DFT results

We ran PBE+U on BaFe<sub>2</sub>P<sub>2</sub>O<sub>8</sub> (space group P-1, no. 2) and found that its magnetic moment is 0.00 μB/formula unit.
We ran r²SCAN on CaB2C6 (space group Amm2) and found that its magnetic moment is 0.00 μB/formula unit.
We ran r2SCAN+D3(BJ) on YTiBr<sub>6</sub> (space group R3, no. 146) (remark: another spin order may be lower) and found that its magnetic moment is 1.00 μB/formula unit.
We ran r2SCAN+rVV10 on Na<sub>2</sub>InBi<sub>5</sub> (space group I4/mmm, no. 139) and found that its magnetic moment is 0.00 μB/formula unit.
We ran r²SCAN on LiRhSn<sub>4</sub> (space group I4/mcm, no. 140) and found that its magnetic moment is 0.00 μB/formula unit.
We ran BEEF-vdW on Fe5Ge3 (space group I4/mcm) (remark: another spin order may be lower) and found that its magnetic moment is 10.12 μB/formula unit.
When Ag<sub>2</sub>CrO<sub>2</sub> (space group P-3m1, no. 164) is calculated with HSE12s, the magnetic moment is 2.85 μB/formula unit.
When Fe<sub>6</sub>GeB<sub>2</sub> (space group Immm, no. 71) is calculated with r²SCAN, the magnetic moment is 14.28 μB/formula unit.
When NbAuAl (space group P-6m2, no. 187) is calculated with r²SCAN, the magnetic moment is 0.00 μB/formula unit.
We ran r²SCAN on BaAg<sub>2</sub>Zn (space group R-3m, no. 166) and found that its magnetic moment is 0.00 μB/formula unit.
We ran r²SCAN on Y<sub>2</sub>NiAu (space group Fm-3m, no. 225) and found that its magnetic moment is 0.00 μB/formula unit.
We ran PBEsol on TiBiSc₂O₆ (space group R3, rhombohedral) (remark: another spin order may be lower) and found that its magnetic moment is 0.95 μB/formula unit.
When Fe<sub>6</sub>NiRh<sub>4</sub>Ga (space group I-4m2, no. 119) is calculated with r²SCAN, the magnetic moment is 22.45 μB/formula unit.
We ran HSE06 on UAsSb (space group P4/nmm, no. 129) and found that its magnetic moment is 0.00 μB/formula unit.
We ran r²SCAN on Sc<sub>3</sub>Ir<sub>4</sub>Zn (space group P4/mmm, no. 123) and found that its magnetic moment is 0.00 μB/formula unit.
We ran r2SCAN+U on Li<sub>2</sub>TlCoO<sub>4</sub> (space group I-42m, no. 121) and found that its magnetic moment is 4.0 μB/formula unit.
We ran r²SCAN on gadolinite-(Y) (Y<sub>2</sub>Be<sub>2</sub>FeSi<sub>2</sub>O<sub>10</sub>) (remark: the magnetic order is undecided) and found that its magnetic moment is 4.00 μB/formula unit.
When Li<sub>5</sub>Be<sub>2</sub>Mo<sub>8</sub>Si<sub>12</sub>B<sub>2</sub>N<sub>32</sub> (space group C2/m, no. 12) is calculated with r2SCAN+rVV10, the magnetic moment is 0.00 μB/formula unit.
We ran r²SCAN on Zr2Ta2O9 (space group P2/m) and found that its magnetic moment is 0.00 μB/formula unit.
When La<sub>2</sub>SeS<sub>2</sub> (space group Pnma, no. 62) is calculated with r²SCAN, the magnetic moment is 0.00 μB/formula unit.
When pyrophanite (MnTiO<sub>3</sub>) (space group R-3, no. 148) is calculated with revTPSS (remark: in its own antiferromagnetic order), the magnetic moment is 0.00 μB/formula unit.
We ran r2SCAN+rVV10 on TlBaAg2Te4 (space group I4mm) and found that its magnetic moment is 0.00 μB/formula unit.
We ran HSE06 on TaOF<sub>3</sub> (space group Cmcm, no. 63) and found that its magnetic moment is 0.00 μB/formula unit.
When Ba<sub>2</sub>PdH (space group P4/mmm, no. 123) is calculated with r²SCAN (remark: the magnetic order is undecided), the magnetic moment is 0.00 μB/formula unit.